First-principles data

Formula & Symmetry & Method & Bulk resistivity times mean free path along the axis where the product is largest [×10⁻¹⁶ Ω m²] \\
\hline
Pt$_2$AuZn$_6$ & No. 71 & r2SCAN meta-GGA & 15.1 \\